Calculated properties

- Y3MgRu2 (P4/mmm): r²SCAN formation energy from the elements -0.30 eV atom⁻¹
- Cl$_4$Fe$_2$O (Amm2): r²SCAN+U formation energy from the elements -1.09 eV atom⁻¹
- PdAuSnSb (P3m1): PW91 formation energy from the elements -0.31 eV atom⁻¹
- Li$_{11}$N$_5$Ni$_2$ (P1): r²SCAN formation energy from the elements -0.42 eV atom⁻¹
- BaSe$_2$ (P6$_3$/mmc): HSE06+D3 formation energy from the elements -1.41 eV atom⁻¹
- BaGa$_2$InTl (I$\bar{4}$m2): r²SCAN formation energy from the elements -0.44 eV atom⁻¹
- AuBr$_5$Pb$_2$ (P2$_1$/c): r²SCAN+rVV10 formation energy from the elements -0.76 eV atom⁻¹
- La$_2$MgO$_4$ (I4/mmm): r²SCAN formation energy from the elements -3.41 eV atom⁻¹